| Crystal | Symmetry | Functional | Result |
|---|---|---|---|
| K2HgGeSe4 | I-42m | DFT-PBEsol | unit cell volume 431.4 Å³; number of atoms in the cell 16 |
| IrPdNiSi6 | Imm2 | DFT (r2SCAN) | unit cell volume 263.2 Å³; number of formula units Z 2 |